Computed values

PET-OMat-S (machine-learned potential) predicts that Y3Si2 (space group P4/mbm) has a unit cell volume (10 atoms) of 237.3 Å³ and a volume per atom of 23.73 Å³.
HSE06 predicts that the copper magnesium iron oxide Cu16Mg7FeO32 (space group P1, triclinic) has a conventional cell volume of 636.7 Å³ and a number of atoms in the cell of 56.
r2SCAN+rVV10 predicts that AlSn2Bi intermetallic (space group R-3m, rhombohedral) has a unit cell volume (hexagonal axes) of 780.5 Å³ and a number of atoms in the cell of 24.
BEEF-vdW gives CrMoNi8 intermetallic (space group P4/m, tetragonal) a conventional cell volume of 114.3 Å³ and a number of formula units Z of 1.
r2SCAN+rVV10 predicts that the lanthanum magnesium platinum selenide La2MgPtSe5 (space group Pc, monoclinic) has a cell volume V of 1755 Å³ and a number of formula units Z of 8.
r²SCAN gives La2ScHfPt2 intermetallic (space group Ibam, orthorhombic) a volume of the unit cell of 604.1 Å³ and a number of formula units Z of 4.
PBE+D3 gives 6H-ZnBa3Sb2O9 a conventional cell volume (Z = 2) of 435.0 Å³.
HSE06 gives Ga4N2AsSb (space group Pmm2, orthorhombic) a unit cell volume (Z = 1) of 147.3 Å³.
r2SCAN+rVV10 predicts that 1T-GeS2 has a unit cell volume of 59.46 Å³ and a number of formula units Z of 1.
MACE-MPA-0 (machine-learned potential) gives the nickel aluminum silicide Ni2AlSi2 (space group P-3m1, trigonal) a cell volume of 63.49 Å³ and a number of atoms in the cell of 5.
SevenNet-l3i5 (machine-learned potential) gives SrYAl4 intermetallic (space group F-43m, cubic) a unit cell volume (24 atoms) of 523.7 Å³.
CHGNet 0.3.0+D3(BJ) (machine-learned potential) gives InAl5N6 (space group P3m1) a unit cell volume of 134.5 Å³ and a number of atoms in the cell of 12.
PBEsol predicts that Co2P2SeS (space group P21) has a unit-cell volume of 160.6 Å³ and a number of formula units Z of 2.
PBE predicts that CoP3 skutterudite has a cell volume (Z = 8) of 459.8 Å³ and a volume per atom of 14.37 Å³.
PET-OMat-S+D3(BJ) (machine-learned potential) gives WMoS2Se2 (space group Cm) a cell volume V of 447.9 Å³, a number of formula units Z of 4 and a volume per atom of 18.66 Å³.
r²SCAN predicts that ReSi18N30H11 (space group P1, triclinic) has a unit cell volume of 618.6 Å³, a number of atoms in the cell of 60 and a volume per atom of 10.31 Å³.
r²SCAN predicts that the niobium vanadium zinc carbide Nb2V4Zn3C3 (space group C2/c, monoclinic) has a cell volume V of 589.4 Å³ and a number of formula units Z of 4.
r²SCAN gives orthorhombic SnTi3 a volume of the unit cell (16 atoms) of 284.8 Å³.
r²SCAN predicts that AlGaAsSb (space group P3m1, trigonal) has a conventional cell volume of 103.2 Å³ and a number of atoms in the cell of 4.
HSE06 gives the magnesium chromium nitride Mg3CrN4 (space group C2/m, monoclinic) a volume of the unit cell (Z = 4) of 368.1 Å³.
r2SCANh gives wurtz-stannite HgCu2SiS4 a unit cell volume of 307.5 Å³ and a number of formula units Z of 2.
r²SCAN gives AuCu3-type Ga3Lu a unit-cell volume (Z = 1) of 72.16 Å³.
HSE06 gives Ti3Nb2V2 intermetallic (space group C2/m, monoclinic) a unit cell volume (14 atoms) of 226.8 Å³ and a volume per atom of 16.20 Å³.
r²SCAN gives NaHgIn2 intermetallic (space group P4/mmm, tetragonal) a volume of the unit cell (4 atoms) of 97.76 Å³.
r2SCAN+rVV10 gives the rubidium neptunium iodide RbNpI4 (space group P-1, triclinic) a unit cell volume of 286.9 Å³ and a number of formula units Z of 1.
r²SCAN gives Cs8Ag3 intermetallic (space group P-3m1, trigonal) a volume of the conventional unit cell (Z = 1) of 984.1 Å³.
MACE-MPA-0 (machine-learned potential) predicts that Mn5Ru intermetallic (space group Amm2, orthorhombic) has a volume of the unit cell of 138.5 Å³ and a number of atoms in the cell of 12.
r2SCAN+rVV10 predicts that HoCCl6 (space group P2/m, monoclinic) has a unit cell volume (16 atoms) of 437.9 Å³ and a volume per atom of 27.37 Å³.
LDA predicts that the magnesium zinc oxide MgZnO2 (space group Cmmm, orthorhombic) has a unit cell volume (16 atoms) of 191.6 Å³.
rev-vdW-DF2 gives MgO (space group Fm-3m) a cell volume V (8 atoms) of 75.25 Å³.
HISS gives the barium scandium nitride BaScN3 (space group Pm-3m, cubic) a unit cell volume (5 atoms) of 77.80 Å³ and a volume per atom of 15.56 Å³.
PBEsol gives Mg3BeTeS3 (space group R3m, rhombohedral) a cell volume V (hexagonal axes) of 538.6 Å³, a number of atoms in the cell of 24 and a volume per atom of 22.44 Å³.